First-principles data

When V2GdO4 (I41/amd, no. 141) is calculated with Boltzmann equation in r²SCAN, the share of the lattice thermal conductivity that is tunnelling between modes at 300 K by the Boltzmann equation in r2SCAN is 5.36 % and the mean width of the phonons, as a share of their frequency, in r2SCAN at 300 K is 1.4 %. We ran r2SCAN on orthorhombic Ca2Si (at 600 K) and found that its lattice thermal conductivity is 1.4 W/(m K), its isotopically pure lattice thermal conductivity is 1.4 W/(m K), its lattice thermal conductivity in 100 nm grains is 1.2 W/(m K), its lattice thermal diffusivity is 0.91 mm²/s, its isochoric heat capacity is 1.48 MJ/(m³ K) and its heat capacity weighted anharmonic linewidth percent of frequency is 4.8. We ran r2SCAN on Zn2CaBa (P4/mmm, no. 123) and found that its field gradient Vzz (Ba) is -3.90 ×10²¹ V/m², its field gradient's asymmetry (Ba) is 0.00, its quadrupole coupling size (Ba) is 22.3 MHz, its highest NQR line (Ba) is 11.1 MHz, its field gradient Vzz (Ca) is 2.15 ×10²¹ V/m² and its field gradient's asymmetry (Ca) is 0.00. When Sc2O2S(0001) deposited on trigonal La2O3(0001), lattice match 3 is calculated with r²SCAN+rVV10, the work of separation is 0.799 J/m², the shortest distance across is 2.03 Å and the interface dipole is 0.797 eV. We ran r²SCAN+rVV10 on NbFeTe2 (Pmna, no. 53) and found that its magnetisation is 0.26 T and its spin polarisation at Fermi level is -16 %. When cubic SnCsCl3 (Pm-3m, no. 221) is calculated with r²SCAN + SOC (remark: The undoped crystal's own electrons and holes change the coefficient by 10 μV/K or more up to 10¹⁸ per cm³ at 900 K, and the second set's often at heavier doping and lower temperature too. Those values hang on the gap, and on giving electrons and holes the same relaxation time. r2SCAN usually makes a gap too narrow. HSE06 gives these bands a gap of 0.81 eV), the undoped conductivity over relaxation time (300 K) is 3.5e-05 ×10¹⁸ per Ω m s, the undoped conductivity over relaxation time (600 K) is 0.011 ×10¹⁸ per Ω m s and the undoped conductivity over relaxation time (900 K) is 0.11 ×10¹⁸ per Ω m s. When MnPu2H6 (Fm-3m, no. 225) is calculated with r2SCAN, the sizes of spin moments (with spin-orbit coupling, Pu) is 4.60 μB, the sizes of spin moments (with spin-orbit coupling, Mn) is 0.26 μB and the net spin moment (with spin-orbit coupling) is 10.70 μB per formula unit. We ran r2SCAN on V4AuC2Sb (P-6m2) and found that its log moment slope with log volume is 14.2 and its hydrostatic bulk modulus is 164 GPa. When AlPtZr4 (I422, no. 97) is calculated with r2SCAN, the mean Bader charge (Zr) is 0.79 e, the mean Bader charge (Pt) is -2.63 e and the mean Bader charge (Al) is -0.54 e. We ran r²SCAN shifted to the HSE06 gap on GaNa3F6 (R-3, no. 148) and found that its onset of direct absorption at 1 per μm is 8.72 eV, its calculated onset above band gap is 0.17 eV, its onset of direct absorption at 10 per μm is 9.05 eV, its direct absorption at 589 nm is 0.00 per μm and its efficiency of an ideal solar cell 0.5 μm thick by direct absorption is 0.0 %. When Pnma NiSi(001) on P42/nmc HfO2(001) is calculated with r²SCAN+rVV10 with HSE06 band edges (remark: this method failed a lab check: a barrier's change between two metals on one substrate), the electron barrier is 2.05 eV and the hole barrier is 4.26 eV. We ran HSE12 on a sheet of NbSe2Cl2 (+1% uniaxial strain in its plane, at right angles to a shortest lattice vector) and found that its calculated band gap is 2.4 eV.